Calculated properties

We ran r2SCAN on InY<sub>3</sub>O<sub>6</sub> [R-3] (at T = 600 K) and found that its phonon frequency below which 50% of the heat is carried for a grain size of 100 nm is 77 1/cm and its phonon frequency below which 90% of the heat is carried for a grain size of 100 nm is 200 1/cm.